Crystal, Space group, Theory, Sommerfeld coefficient [mJ/(mol K²)]
hexagonal Cr1 Mo1 N4 V2, P-6m2, PBEsol+DMFT, 12.440